Computed values

[PBE] CuAs2O4 [P42/mbc]: magnetic moment = 1.00 μB/formula unit
[PBEsol] MnS [I-4m2]: magnetic moment = 0.00 μB/formula unit
[r2SCAN] HfCoNiZn [F-43m]: magnetic moment = 0.00 μB/formula unit
[r²SCAN+U] KNa2VF6 [P21/c]: magnetic moment = 2.0 μB/formula unit
[PBE] MnGe [P213] (remark: other calculations of this phase find no net moment): magnetic moment = 1.99 μB/formula unit
[r²SCAN+rVV10] Tl3ZrSnSe4I [P21]: magnetic moment = 0.00 μB/formula unit
[r2SCAN] GdPaO4 [Pmmn]: magnetic moment = 0.00 μB/formula unit
[r²SCAN+rVV10] Ba3AlO3NHF [Cmce]: magnetic moment = 0.00 μB/formula unit